First-principles data

Li₃PS₄ (I4̄2m) / DFT-LDA / unit cell volume 292.5 Å³ / number of atoms in the cell 16
NH₄Cl phase III / r2SCAN+rVV10 / unit-cell volume 54.84 Å³ / number of atoms in the cell 6